First-principles data

V$_{N}$ in Ca$_{4}$GeN$_{4}$ in P2$_{1}$/c (site 4e at 0.09 0.75 0.51) was studied in r²SCAN with HSE06 band edges (remark: further charges may be stable), where its emission width at 300 K (electron capture at charge +2) equals 0.47 eV.